{"formula": "C13H17NO4", "sg": "P-1", "xc": "r2SCAN+rVV10", "electron occupation of the 2p subshell per carbon atom": 2.8, "centre of gravity of the occupied C 2p states with respect to the top of the valence band [eV]": -4.44, "electron occupation of the 1s subshell per hydrogen atom": 0.7, "centre of gravity of the occupied H 1s states with respect to the top of the valence band [eV]": -5.30, "electron occupation of the 2p subshell per oxygen atom": 4.6, "centre of gravity of the occupied O 2p states with respect to the top of the valence band [eV]": -3.96}